DFT results

crystal; symmetry; system; theory; remark; result; observed
tetragonal TiV3Fe4; P4/mmm, No. 123; -; r2SCAN; -; "Ti 3d contribution to N(EF) in states per eV per Ti atom 0.50; V 3d contribution to N(EF) in states per eV per V atom 0.76; Fe 3d contribution to N(EF) in states per eV per Fe atom 0.59"; -
rhombohedral Li4PmTm3Se8; R-3m, No. 166; -; r2SCAN shifted to the HSE06 gap; 4f levels left out; "calculated energy difference ΔE (absorption onset minus band gap) 1.05 eV; direct-transition absorption onset at α = 10 × 10⁴ cm⁻¹ 3.54 eV; linear absorption coefficient (direct transitions, 589 nm) 0.00 per μm; η_max of an ideal 0.5 μm thick solar cell (direct transitions only) 3.2 %"; -
hexagonal CaF2; P-62m, No. 189; neutral point defect H(i), supercell size: 27 atoms; HSE06; -; "calculated largest eigenvalue gap in the neighborhood of the Fermi level 4.165 eV; calculated E_LUMO − E_HOMO 4.165 eV; net spin magnetization integrated over the cell 1 μ_B; largest on-site spin moment 0.315 μ_B"; undoped CaF2 (fluorite, Fm-3m): band gap = 12.11 eV (298 K)
jacobsite (MnFe2O4); -; -; r2SCAN+U; -; "effective density of states in the valence band at room temperature 5.1e+19 per cm³; separation of the two highest valence bands in the VBM spin channel 0.00 eV; energy spacing ΔE between the α- and β-spin valence-band tops 0.78 eV"; -
orthorhombic CaNi2In; Pmma, No. 51; -; r2SCAN; -; "⟨V_Bader⟩(Ca) 13.7 Å^3; ⟨V_Bader⟩(Ni) 14.9 Å^3; ⟨V_Bader⟩(In) 28.2 Å^3"; -
NaLi2LuP2; P-3m1; -; TASK; -; me* 0.45 m_e; -
Pm-3m Ti3AlC (100)/Fm-3m Ag (100); -; -; r2SCAN+rVV10; -; "ideal work of separation (W_sep) 2.88 J/m^2; shortest film–substrate distance 2.83 Å; ΔΦ (Ti3AlC relative to Ag) -0.38 eV"; -
Hg2Mg3ZnS4Se2; Pm; -; mBJ; -; me* 0.22 m_e; -